DFT results

With PBE0, we obtain for N-site O next to Si-site Al in β-Si<sub>3</sub>N<sub>4</sub> (remark: the host may rearrange around Al_Si–O_N(-2); the host may rearrange around O_N(-1)) a binding energy E<sub>b</sub> for Al<sub>Si</sub>′ + O<sub>N</sub>′ → (Al<sub>Si</sub>–O<sub>N</sub>)′′ (energy released on pairing) of -0.24 eV.

With HISS, we obtain for tetragonal GaInAsP [P-4m2] (+0.75% uniaxial strain along [001]) (remark: without LO-TO splitting) a highest Γ-point phonon frequency of 367 cm^-1.

With r2SCAN, we obtain for Na2Ti3O7-type Ti<sub>3</sub>Li<sub>2</sub>O<sub>7</sub> (at 300 K) a lattice thermal conductivity κ<sub>L</sub> in the a direction of 2.6 W/mK, a κ<sub>lat</sub> (b axis) of 6.8 W/mK and a κ<sub>lat</sub> (c axis) of 5.0 W/mK.

With r²SCAN with HSE06 band edges, we obtain for Mg-site Li in orthorhombic MgSeO<sub>4</sub> [Pnma] a PL FWHM (300 K, electron capture, initial charge 0) of 0.81 eV.

With HSE06, we obtain for MoAs14O24 [P1] a theoretical energy gap of 4.49 eV.

With r²SCAN+rVV10, we obtain for Ba2HBr2F [P-4m2] a barium phonon band centre of 95 cm^-1, a hydrogen phonon band centre of 814 cm^-1, a bromine phonon band centre of 93 cm^-1 and a fluorine phonon band centre of 224 cm^-1.

Calculations on ZrInSb [P4/nmm] with r²SCAN+rVV10 yield a L* value of 82, a CIELAB red-green coordinate a* of 3, a CIELAB b* (+ yellow, − blue) of 1 and a C*<sub>ab</sub> of 3.

With r²SCAN+U, we obtain for rhombohedral VMgO<sub>2</sub> [R-3m] a highest magnetic moment on any atom of 2.18 μB, a magnetization of 0.00 T and an energy advantage of parallel spin alignment over the best alternative arrangement of -257 meV per magnetic atom.

With r2SCAN, we obtain for Mg3Au13 [P4mm] a ρ × λ (worst axis) of 17.7 ×10⁻¹⁶ Ω m².

With r2SCAN, we obtain for monoclinic CaP<sub>4</sub>O<sub>11</sub> [P2<sub>1</sub>/c] an rms displacement u<sub>rms</sub> of O along [100] at T = 298 K of 0.141 Å, a root-mean-square displacement of oxygen atoms along b at 298 K of 0.126 Å and an rms displacement of O along c at 298 K of 0.145 Å.

With RS-DDH, we obtain for CsKWO2F4 [Cm] (+1.5% biaxial strain in the (001) plane) a theoretical smallest valence-to-conduction band gap at the same k-point of 6.918 eV.

With LAK, we obtain for hexagonal AuTi<sub>4</sub>AsO<sub>2</sub> [P-6m2] a near-Fermi-level density of states (DOS, window half-width ≈ 0.2 eV) of 0.448 states/eV per atom.

With r²SCAN+rVV10, we obtain for a VB<sub>2</sub>(10-12) [P6/mmm]/TiRe(100) [Pm-3m] stack an interfacial work of separation of 6.54 J/m^2, a smallest cross-interface atomic separation of 2.19 Å and a V<sub>CPD</sub> of -0.659 eV.

With PBEsol, we obtain for monoclinic SnMo<sub>2</sub>Hf [P2<sub>1</sub>/m] a near-Fermi-level density of states (DOS, window half-width ≈ 0.2 eV) of 0.687 states/eV per atom.

Calculations on monoclinic Ag<sub>5</sub>SF<sub>2</sub> [Cm] with r2SCAN yield an orbital-resolved DOS at E<sub>F</sub> for Ag 4d (eV⁻¹ per Ag atom) of 0.044, an orbital-resolved DOS at E<sub>F</sub> for S 3p (eV⁻¹ per S atom) of 0.46 and an orbital-resolved DOS at E<sub>F</sub> for F 2p (eV⁻¹ per F atom) of 0.026.

With r2SCAN, we obtain for SrMoO4 [Cmcm] an E_above_hull of 64 meV atom⁻¹, a cohesive energy of 5.84 eV per atom and a ρ of 4.14 g/cm3. In experiments on SrMoO4 (I41/a), the density is 4.662 g/cm³ (298 K).